When amorphous 70Al2O3·24Nb2O5·6La2O3 is calculated with r2SCAN+rVV10 (remark: a learned potential made the glass), the volumetric mass density is 3.90 g/cc.
We ran r2SCAN with HSE06 band edges on Mg vacancy in MgHf2O5 (Cmcm) and found that its ZPL energy for electron capture by the -1 charge state is 4.20 eV, its Franck-Condon shift dFC for capture of an electron by a center of charge -1 is 1.64 eV, its mean energy of the phonons coupled to electron capture by a center of charge -1 is 53 meV, its lower limit of the Huang-Rhys parameter for electron capture at q = -1 is 31.0, its classical barrier for nonradiative electron capture in the -1 charge state is 0.99 eV and its Eem (radiative e⁻ capture, initial charge -1) is 2.56 eV.
When amorphous Sn60Al40 oxide is calculated with r2SCAN+rVV10 (remark: a learned potential made the glass; this method failed its lab check; its conductivities tend to be low), the vibrational thermal conductivity at 600 K in the Allen–Feldman model is 1.06 W m-1 K-1.
When NaTlGe2Cl6 (C2/c) is calculated with r2SCAN+rVV10, the Ge-site Vzz is -10.2 ×10²¹ V/m², the ηQ(Ge) is 0.29, the Ge quadrupolar coupling constant CQ (absolute value) is 48.2 MHz and the highest-frequency Ge NQR line is 7.98 MHz.